Calculated properties

r2SCAN run on orthorhombic Fe2KS3 (Cmcm) finished: m_e* = 16.00 m_e
LDA run on monoclinic AgScSe3Zn (Cm) finished: m_e* = 0.25 m_e
TASK run on monoclinic Cs2O4PbZn2 (C2/m) finished: m_e* = 0.97 m_e
r2SCAN+D3(BJ) run on rhombohedral HfPt2S6 (R-3) finished: m_e* = 1.06 m_e
r2SCAN run on trigonal Ba2BrF3 (P-3m1) finished: m_e* = 0.50 m_e
GLLB-SC run on tetragonal Cl2FSn (I4/mmm), 4 GPa finished: m_e* = 0.29 m_e
r2SCAN run on monoclinic Dy3FO10Si3 (P2_1/c) finished: m_e* = 0.53 m_e
mBJ run on orthorhombic AlIn2Sb3 (Imm2) finished: m_e* = 0.06 m_e
r2SCAN run on Cs2PaNp3O12 (P-1) finished: m_e* = 5.50 m_e
r2SCAN run on trigonal CoO2S2Sr2Zn (P3m1) finished: m_e* = 6.60 m_e
r2SCAN run on orthorhombic SeTe2Zn3 (Pmm2) finished: m_e* = 0.12 m_e
LAK run on tetragonal O3W (P-42_1m), biaxially strained by +0.5% in the (110) plane (remark: doubtful) finished: m_e* = 0.39 m_e; vs measured: unstrained O3W (P21/c): electron mass 0.9 m_e (298 K, approximate value)
PBEsol run on MgMoO4 (Cmcm) (remark: doubtful) finished: m_e* = 3.08 m_e
r2SCAN+rVV10 run on monoclinic K2S5Sn2 (C2/c) finished: m_e* = 0.56 m_e
r2SCAN run on anticotunnite Li2O, +1.5% axial strain in the [001] direction (remark: doubtful: the differences between the cells may be largely numerical noise or rounding) finished: m_e* = 0.84 m_e
r2SCAN run on tetragonal Mg4NaO12V3 (I-42d) finished: m_e* = 12.00 m_e
r2SCAN run on hexagonal AlO3Y (P6_3cm) finished: m_e* = 0.42 m_e
r2SCAN+rVV10 run on NaAgZn2Br6 (C2/c) finished: m_e* = 0.31 m_e
r2SCAN+U run on trigonal CoO9Sr3Ti2 (P-3m1) finished: m_e* = 3.70 m_e
r2SCAN+rVV10 run on RbTl2In3Br6 (C2/m) finished: m_e* = 0.38 m_e
MVS run on hexagonal GeMgSe2 (P6_3mc) finished: m_e* = 0.37 m_e
HSE06 run on trigonal CsKSeTe (P3m1), +2.4% uniaxial deformation along [11-20], cell otherwise fixed finished: m_e* = 0.36 m_e
PBEsol run on tetragonal In2N7Sc2Y3 (I4/mmm) (remark: doubtful: the gap is so narrow that the bands may be inverted) finished: m_e* = 0.18 m_e
r2SCAN+rVV10 run on C3H4EuN4O3 (P21/c) finished: m_e* = 0.80 m_e
LDA run on orthorhombic GeHfO8SiSn (Imm2) finished: m_e* = 0.30 m_e
PBEsol run on Cu2GaBTe3Se (P1) finished: m_e* = 0.20 m_e
r2SCAN+U run on MgNi2O4 (Cm) finished: m_e* = 0.87 m_e
r2SCAN+U run on Na2Ni(PO4)F (P21/c) finished: m_e* = 49.00 m_e
r2SCAN+D3(BJ)-ATM run on rhombohedral HfS3Zn (R-3c) finished: m_e* = 0.42 m_e
r2SCAN+rVV10 run on monoclinic C2H6CuISe (P2_1/c) finished: m_e* = 0.97 m_e
mBJ run on tetragonal F2SSc2Se (P4mm), m/n superlattice, m = 1, n = 1 finished: m_e* = 0.57 m_e
r2SCAN+rVV10 run on tetragonal BiFMgSr (P4/nmm) finished: m_e* = 0.28 m_e